We ran r²SCAN+rVV10 on orthorhombic Rb$_{2}$P$_{3}$ [Fmmm] and found that its dimensionless Fröhlich parameter α (electrons) is 1.87, its electron Fröhlich polaron binding energy E$_{pol}$ is 33.9 meV, its Fröhlich α$_{h}$ is 2.07, its large hole polaron binding energy is 37.4 meV, its ⟨ħω_LO⟩ is 18 meV and its zero-frequency permittivity ε(0) used in polaron modelling is 6.9.
We ran r²SCAN+rVV10 on orthorhombic indium(I) bromide [Cmcm] and found that its dimensionless Fröhlich parameter α (electrons) is 1.64, its electron Fröhlich polaron binding energy E$_{pol}$ is 25.8 meV, its Fröhlich α$_{h}$ is 1.83, its large hole polaron binding energy is 28.9 meV, its ⟨ħω_LO⟩ is 15 meV and its zero-frequency permittivity ε(0) used in polaron modelling is 46.3.
When orthorhombic Mg$_{2}$Ga$_{2}$Se$_{5}$ [Imm2] is calculated with r²SCAN, the dimensionless Fröhlich parameter α (electrons) is 0.60, the electron Fröhlich polaron binding energy E$_{pol}$ is 19.8 meV, the Fröhlich α$_{h}$ is 1.55, the large hole polaron binding energy is 52.8 meV, the clamped-ion dielectric constant ε$_{∞}$ for polaron modeling is 5.50 and the zero-frequency permittivity ε(0) used in polaron modelling is 8.5.
We ran r²SCAN on LiGaTeCl2 [Pmn21] and found that its dimensionless Fröhlich parameter α (electrons) is 2.18, its electron Fröhlich polaron binding energy E$_{pol}$ is 55.9 meV, its clamped-ion dielectric constant ε$_{∞}$ for polaron modeling is 4.22 and its zero-frequency permittivity ε(0) used in polaron modelling is 7.6.
We ran r²SCAN+rVV10 on trigonal bismuth triiodide [P-31m] and found that its dimensionless Fröhlich parameter α (electrons) is 1.58, its electron Fröhlich polaron binding energy E$_{pol}$ is 24.9 meV, its Fröhlich α$_{h}$ is 4.31, its large hole polaron binding energy is 72.1 meV, its ⟨ħω_LO⟩ is 16 meV and its zero-frequency permittivity ε(0) used in polaron modelling is 13.4.
We ran r²SCAN+rVV10 on trigonal Na$_{2}$PbS$_{2}$ [P-3m1] and found that its dimensionless Fröhlich parameter α (electrons) is 2.17, its electron Fröhlich polaron binding energy E$_{pol}$ is 53.0 meV, its Fröhlich α$_{h}$ is 3.55, its large hole polaron binding energy is 87.6 meV, its ⟨ħω_LO⟩ is 23 meV and its zero-frequency permittivity ε(0) used in polaron modelling is 37.0.
We ran r²SCAN+rVV10 on tetragonal CsCaAs [P4/nmm] and found that its dimensionless Fröhlich parameter α (electrons) is 1.99, its electron Fröhlich polaron binding energy E$_{pol}$ is 33.9 meV, its Fröhlich α$_{h}$ is 4.37, its large hole polaron binding energy is 77.1 meV, its zero-frequency permittivity ε(0) used in polaron modelling is 10.8 and its ⟨ħω_LO⟩ is 17 meV.
We ran r²SCAN+rVV10 on monoclinic ZnGeI$_{2}$F$_{2}$ [C2] and found that its dimensionless Fröhlich parameter α (electrons) is 4.49, its electron Fröhlich polaron binding energy E$_{pol}$ is 99.5 meV, its Fröhlich α$_{h}$ is 5.37, its large hole polaron binding energy is 119.3 meV, its ⟨ħω_LO⟩ is 20 meV and its zero-frequency permittivity ε(0) used in polaron modelling is 13.8.